When CsRbC$_{2}$O$_{4}$ (P2$_{1}$/c, no. 14) is calculated with derived from HSE06, and from the study of self-trapping (r²SCAN+rVV10, with the carrier's self-interaction removed), with any spin-orbit correction, the computed band gap, with any spin-orbit shift, less the depth of the self-trapped hole's level is 2.97 eV.